Calculations on Hg2AuGaO4 (space group P2/m) with DFT (r2SCAN) yield a volume of the unit cell of 119.1 Å³, a number of atoms in the cell of 8 and a volume per atom of 14.89 Å³.